- D03 Mn3Si: PBEsol current polarization (j_maj − j_min)/(j_maj + j_min) -28 %